Simulation summary

| formula | space group | system | theory | remark | result |
|---|---|---|---|---|---|
| cubic InNiRhLi | F-43m | - | hybrid DFT (HSE06) | - | volume 14 A^3/atom |
| monoclinic Na2Po5 | C2/m | - | r2SCAN+rVV10 | - | D(EF) with spin-orbit interaction 0.49 per eV per atom |
| monoclinic Cr11K3S18 | C2/m | - | DFT (r2SCAN) | - | ⟨V_Bader⟩(K) 21.2 Å^3; ⟨V_Bader⟩(Cr) 9.6 Å^3; ⟨V_Bader⟩(S) 24.2 Å^3 |
| orthorhombic Ga9Rh2Sr3 | Immm | - | DFT (r2SCAN) | - | reflectivity (450 nm) 51 %; reflectivity (550 nm) 53 %; reflectivity (633 nm) 56 %; reflectivity (650 nm) 56 % |
| tetragonal In2Ir2Ba | I4/mmm | - | DFT (r2SCAN) | - | EFG Vzz (Ba) 10.8 ×10²¹ V/m²; Ba quadrupolar asymmetry parameter ηQ 0.00; abs(CQ) for Ba 61.8 MHz; highest NQR transition frequency for Ba 30.9 MHz; EFG Vzz (In) -0.89 ×10²¹ V/m²; In quadrupolar asymmetry parameter ηQ 0.00 |
| tetragonal ordered Ga0.5Al0.5P (001) | P-4m2 | terminated by a half layer of Ga over P, from the bulk band edges | DFT (r2SCAN) | - | CBM depth below vacuum 3.5 eV |
| NiAs-type CoSb | - | - | DFT (LDA) | without LO-TO splitting | highest Γ-point phonon frequency 289 cm^-1 |
| rhombohedral Sn3Ge11 | R3m | In_Sn (site 2 of 3), sublattice concentration 1/9 | DFT (r2SCAN) | - | mean density of states in a window of roughly ±0.4 eV centred on EF 0.096 states/eV per atom |